When Y2O2Te (Fddd) is calculated with r²SCAN, the electrons per atom (filled shells, Te 5p) is 4.7 and the band centre from the valence band top (filled shells, Te 5p) is -1.75 eV.
We ran DD-RSH-CAM on an O vacancy in powellite (calcium molybdate) (remark: further charges may be stable) and found that its emission width at 300 K (electron capture at charge +2) is 0.82 eV.